Computed values

1. Mg5Se2Te3 [I-4m2], +1.6% uniaxial strain along [001], other dimensions held: HSEsol theoretical E<sub>g</sub>^dir 2.826 eV
2. TiSn<sub>3</sub>S<sub>8</sub> [R-3m], +2% biaxial strain in the (11-20) plane, other dimensions held: DFT (r2SCAN) theoretical E<sub>g</sub>^dir 0.874 eV
3. Ga<sub>3</sub>AlSb<sub>2</sub>As<sub>2</sub> [Pmm2]: TASK theoretical E<sub>g</sub>^dir 0.984 eV
4. ScInN2 [Amm2]: DFT-PBEsol theoretical E<sub>g</sub>^dir 1.007 eV
5. CsBr<sub>3</sub> [R-3m]: TM theoretical E<sub>g</sub>^dir 2.594 eV
6. ordered Mg₀.₄Cd₀.₆Se₀.₂S₀.₂Te₀.₆ [C222₁, no. 20]: TPSSh theoretical E<sub>g</sub>^dir 1.951 eV
7. AgYTe<sub>2</sub> [I-42d]: hybrid DFT (HSE06) theoretical E<sub>g</sub>^dir 2.711 eV, hole effective mass m<sub>h</sub>* harmonically averaged over directions 1.367 m₀
8. Ge<sub>4</sub>SSe<sub>2</sub>Te [C2/m]: hybrid DFT (HSE06) theoretical E<sub>g</sub>^dir 0.383 eV
9. Zn<sub>2</sub>GeTe<sub>4</sub> [I-42m], +1.5% uniaxial strain along [100], other dimensions held: DFT (r2SCAN) theoretical E<sub>g</sub>^dir 1.290 eV
10. GaGeP [P3m1], +4.5% shear strain between [0001] and [11-20]: hybrid DFT (HSE06) theoretical E<sub>g</sub>^dir 1.460 eV, elastic strain energy 6.767 meV/atom, τ<sub>shear</sub> 2.262 GPa
11. Al<sub>4</sub>P<sub>3</sub>As [P-4m2]: rSCAN theoretical E<sub>g</sub>^dir 1.828 eV
12. CO2 [P42/mnm]: DD-RSH-CAM theoretical E<sub>g</sub>^dir 12.54 eV
13. CdZnIn<sub>4</sub>O<sub>8</sub> [R3m], +1.6% biaxial strain in the (0001) plane: hybrid DFT (HSE06) theoretical E<sub>g</sub>^dir 2.028 eV, elastic strain energy 5.579 meV/atom, average in-plane stress (σ<sub>xx</sub> + σ<sub>yy</sub>)/2 (tensile > 0) 4.169 GPa
14. LuGaCO [R-3m]: DD-RSH-CAM theoretical E<sub>g</sub>^dir 2.569 eV
15. Pb<sub>2</sub>CdSnTe<sub>4</sub> [R3m], +2% uniaxial strain along [0001], other dimensions held: HISS theoretical E<sub>g</sub>^dir 1.337 eV, elastic strain energy 1.030 meV/atom, stress along the uniaxial loading direction (positive for tension) 0.494 GPa
16. Li<sub>2</sub>MgHgF<sub>6</sub> [R3], +1% uniaxial strain along [0001]: M06-2X theoretical E<sub>g</sub>^dir 8.660 eV
17. B<sub>2</sub>AsSb [P-4m2], +4.5% shear strain between [100] and [001]: DFT (r2SCAN) theoretical E<sub>g</sub>^dir 0.926 eV
18. CdSnGeO<sub>5</sub> [C2/c]: hybrid DFT (HSE06) theoretical E<sub>g</sub>^dir 3.533 eV
19. HfSnPt<sub>2</sub>Se<sub>8</sub> [P2/m], +2.4% uniaxial strain along [100], other dimensions held: HSE06+D3(BJ) theoretical E<sub>g</sub>^dir 0.894 eV, elastic strain energy 4.915 meV/atom, stress along the uniaxial loading direction (positive for tension) 2.919 GPa
20. Li<sub>4</sub>TiS<sub>4</sub> [I-42m]: DD-RSH-CAM theoretical E<sub>g</sub>^dir 4.935 eV
21. Sr<sub>5</sub>SSe<sub>4</sub> [I4/mmm], at 1 GPa: DD-r2SCANH theoretical E<sub>g</sub>^dir 3.884 eV
22. ZnCdGa<sub>4</sub>O<sub>8</sub> [C2/m], +2.4% shear strain between [001] and [010]: evGW0@r2SCAN theoretical E<sub>g</sub>^dir 2.960 eV
23. Cd<sub>3</sub>ZnS<sub>4</sub> [R-3m], at 12 GPa: hybrid DFT (HSE06) theoretical E<sub>g</sub>^dir 1.135 eV, median of the optical transition energies 6.067 eV
24. CsRbCd<sub>2</sub>P<sub>2</sub> [P4mm], -0.8% biaxial strain in the (001) plane: hybrid DFT (HSE06) theoretical E<sub>g</sub>^dir 1.206 eV, elastic strain energy 0.762 meV/atom, average in-plane stress (σ<sub>xx</sub> + σ<sub>yy</sub>)/2 (tensile > 0) -0.520 GPa